First-principles data

r2SCAN meta-GGA run on Mn2Pd2Pt (Immm) finished: magnetic moment = 0.00 μB/formula unit